DFT results

Compound; Symmetry; Case; Functional; Remark; Defect formation energy [eV]
orthorhombic GeS; Pnma; neutral S vacancy, S-rich; r²SCAN+rVV10; -; 2.48
YCdInS₄; #74; neutral vacancy on the In sublattice (V(In)), In-rich conditions; DFT (r2SCAN); -; 4.92
Si₉O₂N₆; #4; neutral vacancy on the N sublattice (V(N)), N-rich conditions; DFT (r2SCAN); -; 5.26
Sc3Pt2Au; P4/mmm; neutral Sc vacancy (8-fold site), 24-atom cell, from the pure elements; DFT (r2SCAN); doubtful; 2.85
Ba₆Pt₂PdAu; #146; neutral Pd-on-Pt antisite (Pd(Pt)) (site 1 of 2), 30-atom simulation cell, with respect to the elemental phases; DFT (PBEsol); -; 0.53
Pb4SnSeTe4; I4mm; neutral Pb vacancy (site 4 of 4), 30-atom cell, from the pure elements; optB86b-vdW; doubtful: it includes the strain energy of another functional's geometry; 2.10
Sc₃Rh₂PdGa₃; #157; neutral Rh-on-Ga antisite (Rh(Ga)), 27-atom simulation cell, with respect to the elemental phases; SCAN; doubtful: it includes the strain energy of another functional's geometry; 0.67
Ca3MnNiO6; R-3c; neutral Ni-on-Mn antisite, 44-atom cell, from the pure elements; DFT (PBEsol); not the ground state; 3.03
Zr₅N₅O₂; #12; neutral interstitial C atom (Cᵢ), 36-atom simulation cell, with respect to the elemental phases; hybrid DFT (HSE06); doubtful: it includes the strain energy of another functional's geometry; 2.70
Co₄AsSb₃; #25; neutral vacancy on the Sb sublattice (V(Sb)) (site 3 of 3), 32-atom simulation cell, with respect to the elemental phases; PET-OMat-S (machine-learned potential); -; 2.43
Ga₃Al₂PAs₄; #1; neutral Al-on-As antisite (Al(As)) (site 4 of 4), 30-atom simulation cell, with respect to the elemental phases; PET-OMat-S+D3(BJ) (machine-learned potential); -; 2.54
Ga₅AlP₆; #25; neutral vacancy on the P sublattice (V(P)) (site 3 of 4), 24-atom simulation cell, with respect to the elemental phases; DFT (r2SCAN); -; 3.87
In₈P₄As₃Sb; #156; neutral vacancy on the In sublattice (V(In)) (site 1 of 8), 48-atom simulation cell, with respect to the elemental phases; hybrid DFT (HSE06); doubtful: it includes the strain energy of another functional's geometry; 4.87
CaMg₆Y; #187; neutral Y-on-Mg antisite (Y(Mg)) (site 1 of 2), 48-atom simulation cell, with respect to the elemental phases; hybrid DFT (HSE06); doubtful: it includes the strain energy of another functional's geometry; 0.37
AsP₅; -; neutral vacancy on the P sublattice (V(P)) (site 4 of 5) in a sheet, 30-atom cell, As-rich growth conditions; hybrid DFT (HSE06); -; 1.88
Ba₂Mg₃AgGe₄; #115; neutral vacancy on the Ag sublattice (V(Ag)), Ag-rich conditions; DFT (r2SCAN); -; 1.44